Computed values

- Mg2FeV3O11 (P-1): r2SCAN+U shifted to the HSE06 gap refractive index at 589 nm (at 27° from a) 2.13, refractive index at 589 nm (at 37° from c) 2.16, refractive index at 589 nm (at 6° from b) 2.20
- SmYS2I2 (Pmm2): r2SCAN+rVV10 shifted to the HSE06 gap refractive index at 589 nm (along a) 2.34, refractive index at 589 nm (along b) 2.26, refractive index at 589 nm (along c) 2.23
- CsSrZnCl5 (C2/c): r2SCAN+rVV10 shifted to the HSE06 gap refractive index at 589 nm (at 13° from a) 1.63, refractive index at 589 nm (at 11° from c) 1.64, refractive index at 589 nm (along b) 1.64
- ordered Sr0.5Ca0.5At2 (P2/m): r2SCAN shifted to the HSE06 gap + SOC refractive index at 589 nm (along a) 2.20, refractive index at 589 nm (along b) 2.23, refractive index at 589 nm (along c) 2.23
- KTl2BiCl6 (R3): r2SCAN+rVV10 shifted to the HSE06 gap refractive index at 589 nm (across c) 1.98, refractive index at 589 nm (along c) 1.95
- Na2SnGeO4 (Pmn21): r2SCAN shifted to the HSE06 gap refractive index at 589 nm (along a) 2.09, refractive index at 589 nm (along b) 1.90, refractive index at 589 nm (along c) 1.93
- Fr2WF6 (I4/mmm): r2SCAN+U shifted to the HSE06 gap refractive index at 589 nm (across c) 1.58, refractive index at 589 nm (along c) 1.57
- barium bismuth niobate (Cmc21): r2SCAN shifted to the HSE06 gap refractive index at 589 nm (along a) 2.32, refractive index at 589 nm (along b) 2.31, refractive index at 589 nm (along c) 2.31